Computed values

CuSrF$_{4}$ [No. 140], at T = 300 K by r2SCAN → frequency below which heat is carried in 100 nm grains (50%) 65 cm-1, frequency below which heat is carried in 100 nm grains (90%) 180 cm-1
2-MnP$_{4}$, at T = 300 K by r2SCAN → frequency below which heat is carried in 100 nm grains (50%) 187 cm-1, frequency below which heat is carried in 100 nm grains (90%) 302 cm-1
Gd$_{2}$VO$_{8}$As [No. 119], at T = 600 K by r2SCAN → frequency below which heat is carried in 100 nm grains (50%) 70 cm-1, frequency below which heat is carried in 100 nm grains (90%) 171 cm-1
Al$_{2}$SrS$_{4}$ [No. 70], at T = 600 K by r2SCAN → frequency below which heat is carried in 100 nm grains (50%) 50 cm-1, frequency below which heat is carried in 100 nm grains (90%) 235 cm-1
AlCa$_{3}$N$_{3}$ [No. 64], at T = 300 K by r2SCAN → frequency below which heat is carried in 100 nm grains (50%) 87 cm-1, frequency below which heat is carried in 100 nm grains (90%) 242 cm-1
KGeON [No. 29], at T = 300 K by r2SCAN → frequency below which heat is carried in 100 nm grains (50%) 75 cm-1, frequency below which heat is carried in 100 nm grains (90%) 348 cm-1
La$_{6}$TeO$_{12}$ [No. 148], at T = 600 K by r2SCAN → frequency below which heat is carried in 100 nm grains (50%) 58 cm-1, frequency below which heat is carried in 100 nm grains (90%) 157 cm-1
MgCa$_{2}$As$_{2}$ [No. 36], at T = 600 K by r2SCAN+rVV10 → frequency below which heat is carried in 100 nm grains (50%) 63 cm-1, frequency below which heat is carried in 100 nm grains (90%) 135 cm-1
dolomite-type BaSnB$_{2}$O$_{6}$, at T = 300 K by r2SCAN → frequency below which heat is carried in 100 nm grains (50%) 66 cm-1, frequency below which heat is carried in 100 nm grains (90%) 195 cm-1
SnFe$_{2}$LaO$_{6}$ [No. 1], at T = 300 K by r2SCAN+U → frequency below which heat is carried in 100 nm grains (50%) 63 cm-1, frequency below which heat is carried in 100 nm grains (90%) 217 cm-1
HfGd$_{2}$O$_{5}$ [No. 62], at T = 300 K by r2SCAN → frequency below which heat is carried in 100 nm grains (50%) 68 cm-1, frequency below which heat is carried in 100 nm grains (90%) 168 cm-1
α-Mn$_{3}$O$_{4}$, at T = 300 K by r2SCAN+U → frequency below which heat is carried in 100 nm grains (50%) 97 cm-1, frequency below which heat is carried in 100 nm grains (90%) 334 cm-1